According to DFT-PBE, GeSiN₂O (Cc, #9) has a volume of the unit cell (Z = 4) of 263.4 Å³. According to r2SCAN+rVV10, VNi₂AgS₄ (P-42m, #111) has a volume of the unit cell (Z = 1) of 161.0 Å³. At the PET-OMAD-S (machine-learned potential) level, Au₃Na₂KSbAs (R3m, #160) shows a volume of the unit cell (hexagonal axes) of 589.9 Å³ and a number of formula units Z of 3. According to PET-MAD-S 1.6 (machine-learned potential), antifluorite rubidium telluride has a volume of the unit cell (Z = 4) of 618.6 Å³. According to DFT-r2SCAN, half-Heusler RhHfAs (F-43m, #216) has a volume of the unit cell (12 atoms) of 220.0 Å³. At the SCAN level, δ-CsPbI3 (Pnma) shows a volume of the unit cell (Z = 4) of 917.2 Å³. At the MACE-MPA-0+D3(BJ) (machine-learned potential) level, Sc₂Se₂Te (Immm, #71) shows a volume of the unit cell (Z = 2) of 254.2 Å³ and a volume per atom of 25.42 Å³. At the DFT-PBEsol level, Cr2CuC (Pmmn) shows a volume of the unit cell (8 atoms) of 81.87 Å³ and a volume per atom of 10.23 Å³. At the revTPSS level, Rb2PbSe2O8 (R-3m) shows a volume of the unit cell (hexagonal axes, 39 atoms) of 647.1 Å³ and a volume per atom of 16.59 Å³. At the DFT-r2SCAN level, In2AlAs3 (I-4m2) shows a volume of the unit cell (12 atoms) of 317.5 Å³. At the DFT-PBEsol level, Mn₂SmSi₂ (I4/mmm, #139) shows a volume of the unit cell (Z = 2) of 156.5 Å³. According to DFT-r2SCAN, Ti2Mo2C3 (C2/m) has a volume of the unit cell of 158.5 Å³ and a number of atoms in the cell of 14. At the DFT-r2SCAN level, InAl5N4As2 (R3) shows a volume of the unit cell (hexagonal axes, 36 atoms) of 567.8 Å³. At the DFT-PBEsol level, Ga3Al5N7P (P3m1) shows a volume of the unit cell of 187.2 Å³ and a number of atoms in the cell of 16. At the DFT (LDA) level, InKH₂F₄ (I422, #97) shows a volume of the unit cell (Z = 2) of 208.5 Å³. At the DFT-r2SCAN level, InHg₂CuS₄ (Pmn2₁, #31) shows a volume of the unit cell of 376.5 Å³ and a number of formula units Z of 2. At the PET-OMat-S (machine-learned potential) level, AlBN₂ (R3m, #160) shows a volume of the unit cell (hexagonal axes, Z = 3) of 100.1 Å³. At the DFT-r2SCAN level, Mg2ScNi3 (P4/mmm) shows a volume of the unit cell (6 atoms) of 86.36 Å³ and a volume per atom of 14.39 Å³. At the DFT-r2SCAN level, Hf₂Na₃KO₆ (P6₃/mcm, #193) shows a volume of the unit cell of 320.6 Å³ and a number of formula units Z of 2. According to r2SCAN+rVV10, Al₂SbAs (I-42d, #122) has a volume of the unit cell of 412.2 Å³ and a number of formula units Z of 4. According to DFT-r2SCAN, CuNiZr (I4mm, #107) has a volume of the unit cell of 88.56 Å³ and a number of atoms in the cell of 6. At the r2SCAN+rVV10 level, Ge2WSe7 (C2) shows a volume of the unit cell of 2094 Å³ and a number of atoms in the cell of 80. At the vdW-DF3-opt2 level, Al₂W₃O₁₂ (aluminum tungstate) (Pbcn, #60) shows a volume of the unit cell of 1055 Å³ and a number of formula units Z of 4. At the r2SCAN+rVV10 level, PaY₃Tl₄Te₈ (R-3m, #166) shows a volume of the unit cell (hexagonal axes) of 1650 Å³, a number of atoms in the cell of 48 and a volume per atom of 34.38 Å³.